Task: estimate the r2SCAN+U result for GeNiO2 [P1, No. 1] (remark: without LO-TO splitting).
Answer: highest-frequency Γ mode without LO–TO splitting 763 cm⁻¹

Task: estimate the r2SCAN result for B2EuIr2 [Fddd, No. 70].
Answer: magnitude of ms(Eu) with SOC 6.66 Bohr magnetons and total spin magnetic moment with spin-orbit coupling 6.84 μB per formula unit

Task: estimate the r2SCAN with HSE06 band edges result for N at the O position in tetragonal rutile O2Sn (growth conditions most conducive to defect formation) (remark: further charges may be stable).
Answer: E_f(q = 0, EF = E_VBM) 2.72 eV and E_f(q = -1, EF = E_VBM) 5.26 eV

Q: What does r2SCAN+rVV10 give for AcCs3Te6U2 [C2/m, No. 12]?
A: The calculated minimum direct energy gap is 0.42 eV.

Task: estimate the r2SCAN+rVV10 result for SrLaCu2Sb2 [P-3m1].
Answer: lightness (L*) 74, CIE 1976 a* coordinate -6, b* 7 and C*ab 9

Task: estimate the r2SCAN result for SrCu2Sb2 [C2/m].
Answer: real part of the relative permittivity at 633 nm 8.6 and imaginary relative permittivity (2nk) at 633 nm 20

Q: What does r2SCAN give for PdPt4Ag [P4/mmm]?
A: The elastic tensor component C11 is 334 GPa, the elastic tensor component C12 is 142 GPa, the elastic tensor component C13 is 185 GPa, the elastic tensor component C33 is 252 GPa and the elastic tensor component C44 is 66.3 GPa.

Task: estimate the r2SCAN result for P5Pd5Sr4 [Cmcm, No. 63].
Answer: density of states at the Fermi level 0.35 per eV per atom

Experimentally, GeO2 (P3221) has a band gap of 6.6 eV (hexagonal, quartz type).
Task: estimate the LDA result for quartz-type GeO2.
Answer: calculated Eg (direct) 3.524 eV

Q: What does GLLB-SC give for Cd2HgSTe2 [Cm]?
A: The harmonic average of the effective mass of holes over crystal directions is 0.127 mₑ.

Task: estimate the HSE06+SOC result for the GaAs/AlP1−xSbx (x = 0.25) interface, (001) orientation, at the in-plane lattice constant of GaAs.
Answer: valence band offset Ev(GaAs) − Ev(AlP0.75Sb0.25) 0.357 eV, calculated bandgap of GaAs 1.304 eV and calculated bandgap of AlP0.75Sb0.25 1.504 eV

Task: estimate the rigid-ion Morse (force field) result for ordered Mg0.5Zn0.5O [P-4m2, No. 115] (-3% equibiaxial strain in (001)).
Answer: mean atomic volume 11.7 Å³/atom

Q: What does PBEsol+DMFT give for Cu3Nb4 [P6/mmm, No. 191]?
A: The calculated energy gap is 0.00 eV.

Task: estimate the r2SCAN result for Gd-211 (BaCuGd2O5).
Answer: separation of the two highest valence bands in the VBM spin channel 0.00 eV

Q: What does r2SCAN give for γ2-AuZn3?
A: The first-neighbor distance r(Zn–Zn) is 2.57 Å and the Au–Zn nearest-neighbor distance is 2.67 Å.

Task: estimate the revM11 result for In2N4ScY [P4/mmm, No. 123] (biaxially strained by +3.6% in the (001) plane, cell otherwise fixed) (remark: doubtful).
Answer: calculated Eg (direct) 5.387 eV

Task: estimate the r2SCAN result for Al16Ru7Sc6 [Fm-3m, No. 225] (remark: metallic, and in good metals electrons carry most of the heat).
Answer: Pugh ratio (K/G) 1.83, P-wave velocity VP 6.95 km s⁻¹, sound velocity vT (shear mode) 3.90 km s⁻¹, Debye-averaged speed of sound 4.35 km s⁻¹, Debye characteristic temperature 512 K and amorphous limit of the lattice thermal conductivity 1.3 W/m·K

When Pb (Fm-3m) is measured, the bulk modulus is 41 GPa (approximate).
Task: estimate the revPBE+D3 result for Pb [Fm-3m].
Answer: bulk modulus B0 46 GPa

Task: estimate the HSE06 result for H2LiPSe2 [C2/m, No. 12].
Answer: calculated minimum direct energy gap 2.46 eV and calculated Eg^SOC 2.46 eV

Q: What does r2SCAN give for a (001)-oriented surface of ordered Mg0.125Zn0.875O [Cm, No. 8] (MgZnO2 termination above Zn2O2, from the bulk band edges)?
A: The surface ionization potential (IP) is 5.62 eV.

Task: estimate the r2SCAN result for Ru4TiV3 [Pmmm, No. 47].
Answer: electric field gradient Vzz at Ti -0.23 ×10²¹ V/m², EFG asymmetry parameter η at the Ti site 0.31, magnitude of CQ(Ti) 1.38 MHz and highest-frequency Ti NQR line 0.293 MHz

Q: What does r2SCAN+rVV10 with HSE06 band edges give for a VB(111) contact to CaF2(111) (remark: this method failed a lab check: a barrier's change between two metals on one substrate)?
A: The electron injection barrier is 3.13 eV and the hole injection barrier is 6.37 eV.

Task: estimate the r2SCAN+rVV10 shifted to the HSE06 gap result for CH5N3 [P212121, No. 19].
Answer: E_onset (direct absorption, α = 1/μm) 6.22 eV, calculated onset–gap separation (E_onset − E_gap) 0.28 eV, E_onset (direct absorption, α = 10/μm) 7.06 eV, linear absorption coefficient (direct transitions, 589 nm) 0.00 per μm and photovoltaic efficiency limit of a 0.5 μm film from direct optical transitions 0.0 %

Task: estimate the r2SCAN result for Cu6Ga5Sr3 [Immm, No. 71].
Answer: Cu–Ga nearest-neighbor distance 2.48 Å, Sr–Ga nearest-neighbor distance 3.20 Å and Sr–Cu nearest-neighbor distance 3.21 Å

Q: What does r2SCAN with HSE06 band edges give for Be on Al's site in wurtzite AlAs [P63mc] (in the growth that favours it most)?
A: The E_f(q = 0, EF = E_VBM) is 0.98 eV and the E_f(q = -1, EF = E_VBM) is 1.07 eV.

Q: What does r2SCAN+rVV10 give for CdCeK2S4 [P2/m, No. 10]?
A: The hole effective mass along the b axis is 0.65 mₑ, the mh* (6° from a*) is 2.5 mₑ and the hole eff. mass (6° from c) is 7.7 mₑ.

Task: estimate the r2SCAN result for CaZn2AlSi [Imm2].
Answer: plasma frequency along the a axis 5.7 eV, ωp (E ∥ b) 5.5 eV and c-axis plasma frequency 2.9 eV

Q: What does r2SCAN give for InN2Ti [P3, No. 143]?
A: The ΔHf is -0.92 eV per atom.

Task: estimate the r2SCAN result for CuPtS2 [Pmna].
Answer: electric field gradient Vzz at Cu 2.53 ×10²¹ V/m², EFG asymmetry parameter η at the Cu site 0.29, magnitude of CQ(Cu) 13.4 MHz, highest-frequency Cu NQR line 6.81 MHz, electric field gradient Vzz at S 4.43 ×10²¹ V/m² and EFG asymmetry parameter η at the S site 0.36

Q: What does an optimally tuned hybrid (PBE-based, with a spin-orbit correction) give for cubic perovskite BaO3Zr?
A: The calculated lowest direct band gap minus fundamental band gap from the optimally tuned hybrid is 0.23 eV.

Q: What does r2SCAN+rVV10 give for Ag2Br8NaRu [P2/m, No. 10]?
A: The electric field gradient Vzz at Ru is 10.2 ×10²¹ V/m², the EFG asymmetry parameter η at the Ru site is 0.91, the magnitude of CQ(Ru) is 114 MHz and the highest-frequency Ru NQR line is 30.6 MHz.

Q: What does PBEsol give for CuHgInTe3 [Cm, No. 8]?
A: The shear modulus (VRH average) is 18.05 GPa, the polycrystalline Young's modulus (Hill) is 48.06 GPa, the Voigt-Reuss-Hill Poisson ratio ν_VRH is 0.331, the polycrystalline longitudinal elastic wave velocity vl is 3.248 km s⁻¹, the polycrystalline transverse sound velocity is 1.633 km s⁻¹ and the elastic-constant Debye temperature TD is 173.3 K.